Ge2Bi2SeTe4 (No. 8) | DFT (PBEsol) | unit cell volume: 546.5 Å³ | number of atoms in the cell: 18